{"compound": "ordered CuCd0.5Zn0.5O2", "space_group": "P4/mmm", "method": "DFT (PBE)", "cell volume V [Å³]": 87.64, "number of atoms in the cell": 8, "volume per atom [Å³]": 10.96}
{"compound": "ZrSn2Se4Te2", "space_group": "P3m1", "method": "r²SCAN+D3(BJ)", "cell volume V [Å³]": 251.4, "number of formula units Z": 1, "volume per atom [Å³]": 27.93}